We ran G0W0@r²SCAN on Mg3(BO3)2 in Pnnm and found that its calculated lowest direct G₀W₀ quasiparticle gap including SOC is 9.29 eV and its lowest direct bandgap relative to the fundamental bandgap (one-shot GW with spin-orbit interaction) is 0.36 eV.
We ran G0W0@r²SCAN (with r²SCAN's spin-orbit coupling added) on Zn$_{2}$SeCl$_{2}$ in C2 and found that its calculated lowest direct G₀W₀ quasiparticle gap including SOC is 4.19 eV and its lowest direct bandgap relative to the fundamental bandgap (one-shot GW with spin-orbit interaction) is 0.00 eV.
When RbTl$_{3}$(TeO$_{3}$)$_{2}$ in C2 is calculated with G0W0@r²SCAN (with r²SCAN's spin-orbit coupling added), the calculated lowest direct G₀W₀ quasiparticle gap including SOC is 4.11 eV and the lowest direct bandgap relative to the fundamental bandgap (one-shot GW with spin-orbit interaction) is 0.14 eV.
We ran G0W0@r²SCAN (with r²SCAN's spin-orbit coupling added) on Ba2InO3F in P4/nmm and found that its calculated lowest direct G₀W₀ quasiparticle gap including SOC is 5.02 eV and its lowest direct bandgap relative to the fundamental bandgap (one-shot GW with spin-orbit interaction) is 0.70 eV.